Simulation summary

Formula  Space group  Method  Result
ceria (CeO2)  -  DFT-PBEsol  volume of the conventional unit cell 157.3 Å³; number of atoms in the cell 12
W2MoTaN4  P3m1, #156  DFT-PBEsol  unit cell volume 80.91 Å³; number of formula units Z 1; volume per atom 10.11 Å³
K3Sc2AlSb3H3  R3, #146  DFT (r2SCAN)  conventional cell volume (hexagonal axes, 36 atoms) 1014 Å³; volume per atom 28.18 Å³
CaLa5Al3  P63/mcm  DFT (r2SCAN)  unit cell volume (18 atoms) 547.6 Å³
MgZnSiO4  Pnma, #62  DFT (r2SCAN)  unit-cell volume (Z = 4) 292.3 Å³; volume per atom 10.44 Å³
SiGe  Pmma  WC  unit cell volume 86.74 Å³; number of atoms in the cell 4
Mg2Au2Zn  P4/mbm, #127  DFT (r2SCAN)  cell volume (Z = 2) 183.1 Å³
Hf2CCd  R3m, #160  vdW-DF3-opt1  unit cell volume (hexagonal axes, 12 atoms) 205.7 Å³; volume per atom 17.14 Å³